First-principles data

Within r²SCAN+U+rVV10, trigonal Co7Si6O12Cl14 (space group P-3, no. 147) is found to have a largest site-resolved magnetic moment of 2.66 μB, a saturation magnetic polarisation J_s of 0.00 T and a magnetic energy difference ΔE = E_other − E_FM (lowest-energy other order) of -1 meV per magnetic atom. Within r²SCAN, orthorhombic SmCoGe2 (space group Cmcm, no. 63) is found to have a σ_abs/V for a small spherical nanoparticle in water at λ = 400–700 nm of 15 μm²/μm³ and a σ_abs/V for a small spherical nanoparticle in water at λ = 700–1350 nm of 8.3 μm²/μm³. CoRh2 (space group P-3m1) was studied in r²SCAN, where its worst-axis resistivity scaling figure of merit ρ_0 × λ equals 11.9 ×10⁻¹⁶ Ω m². Within r²SCAN+rVV10, monoclinic C3H14Cl5N (space group Cc, no. 9) is found to have an average Bader charge of C of 0.25 e, an average Bader charge of H of 0.19 e, an average Bader charge of N of -1.08 e and an average Bader charge of Cl of -0.46 e.